Computed values

Formula, Space group, System, Functional, Result
monoclinic Mn2Rb2Se6U, "C2/m, #12", -, r²SCAN+rVV10, states at Fermi level with spin-orbit coupling 0.32 per eV per atom
C12H12CdCl2N2O2, P-1, "S on O's site, in equilibrium with the phases into which the crystal would decompose", r²SCAN+rVV10 with HSE06 band edges, formation energy with Fermi level in mid gap 0.93 eV